Calculated properties

CeGdOs2P2O2 (P4mm) / r2SCAN / E above hull: 0.0 meV atom⁻¹ / cohesive energy Ec: 6.64 eV per atom / electronic density of states at the Fermi level N(EF): 0.58 per eV per atom / bare Sommerfeld coefficient: 10.88 mJ/(mol K²) / mass per unit volume: 9.88 g cm⁻³ / E_form (SOC): -2.034 eV per atom
tetragonal CaCo2Ge2 (I4/mmm) / PBEsol+DMFT / Sommerfeld coefficient: 6.000 mJ/(mol K²)
hexagonal Ho3Mn3Ga2Si (P-62m) / r2SCAN / E above hull: 26 meV atom⁻¹ / electronic density of states at the Fermi level N(EF): 0.46 per eV per atom / bare Sommerfeld coefficient: 9.81 mJ/(mol K²) / mass per unit volume: 7.76 g cm⁻³ / μ_net without 4f moments: 0.00 μB per formula unit
amorphous Ta2O5–Al2O3–ZrO2 (43.2 mol% Ta2O5, 26.3 mol% Al2O3, 30.5 mol% ZrO2) / r2SCAN+rVV10 (remark: a learned potential made the glass) / vibrational entropy (300 K): 2.19 k_B per atom / ZPE: 76.4 meV atom⁻¹
angelellite (Fe4O3(AsO4)2) (P-1) / r2SCAN+U / constant-volume heat capacity at 50 K: 36 J/(mol K) / constant-volume heat capacity at 100 K: 119 J/(mol K) / constant-volume heat capacity at 200 K: 243 J/(mol K) / constant-volume heat capacity at 298 K: 311 J/(mol K) / constant-volume heat capacity at 600 K: 386 J/(mol K) / constant-volume heat capacity at 1000 K: 410 J/(mol K)
amorphous Si0.44Al0.33Ca0.23O0.64N0.64 / r2SCAN+rVV10 (remark: a learned potential made the glass) / vibrational entropy (300 K): 1.66 k_B per atom / ZPE: 93.8 meV atom⁻¹
tetragonal Ru2Zn2P (P4/mbm) / r2SCAN / E above hull: 63 meV atom⁻¹ / cohesive energy Ec: 4.10 eV per atom / electronic density of states at the Fermi level N(EF): 0.32 per eV per atom / bare Sommerfeld coefficient: 3.80 mJ/(mol K²) / mass per unit volume: 8.39 g cm⁻³
orthorhombic MgTiZn4 (Pmmm) / r2SCAN / E above hull: 50 meV atom⁻¹ / cohesive energy Ec: 2.23 eV per atom / electronic density of states at the Fermi level N(EF): 0.30 per eV per atom / bare Sommerfeld coefficient: 4.20 mJ/(mol K²) / mass per unit volume: 5.93 g cm⁻³
Ti3VS3Se5 (P3m1), +3% uniaxial strain along [1-100] / PBEsol+DMFT / Sommerfeld coefficient: 17.50 mJ/(mol K²)
tetragonal Ba2CuWO6 (I4/mmm) / r2SCAN / vib. entropy (50 K): 21 J/(mol K) / vib. entropy (100 K): 72 J/(mol K) / vib. entropy (200 K): 167 J/(mol K) / vib. entropy (298 K): 242 J/(mol K) / vib. entropy (600 K): 397 J/(mol K) / vib. entropy (1000 K): 520 J/(mol K)
hexagonal Sr3RuN3 (P63/m) / r2SCAN / E above hull: 0.0 meV atom⁻¹ / cohesive energy Ec: 4.44 eV per atom / electronic density of states at the Fermi level N(EF): 0.18 per eV per atom / bare Sommerfeld coefficient: 3.01 mJ/(mol K²) / mass per unit volume: 4.88 g cm⁻³
monoclinic Sr4Cu2O7 (P21/c) / r2SCAN / constant-volume heat capacity at 50 K: 47 J/(mol K) / constant-volume heat capacity at 100 K: 133 J/(mol K) / constant-volume heat capacity at 200 K: 229 J/(mol K) / constant-volume heat capacity at 298 K: 270 J/(mol K) / constant-volume heat capacity at 600 K: 308 J/(mol K) / constant-volume heat capacity at 1000 K: 318 J/(mol K)
cubic ordered In0.75Al1.25O3 (Ia-3d) / r2SCAN, harmonic / r2SCAN first phonon gap ω_top/ω_bottom (no gap = 1): 1.09 / E_ZPE (r2SCAN): 79.3 meV atom⁻¹ / DFT (r2SCAN) vibrational entropy at T = 298 K: 79.0 J/(mol K)
tetragonal CaB2C2 (I4/mcm) / r2SCAN+rVV10, harmonic, at constant volume / constant-volume heat capacity at 298 K (r2SCAN, harmonic approximation): 67.5 J/(mol K)
orthorhombic LaI3 (Cmcm) / r2SCAN+rVV10 / constant-volume heat capacity at 50 K: 62.0 J/(mol K) / constant-volume heat capacity at 100 K: 86.8 J/(mol K) / constant-volume heat capacity at 200 K: 96.4 J/(mol K) / constant-volume heat capacity at 298 K: 98.0 J/(mol K) / constant-volume heat capacity at 600 K: 99.2 J/(mol K) / constant-volume heat capacity at 1000 K: 99.6 J/(mol K); vs experiment: heat capacity 23.899 cal/(mol K) (298 K)
TaCrMo4C4 (P2/m) / PBEsol+DMFT / Sommerfeld coefficient: 22.50 mJ/(mol K²)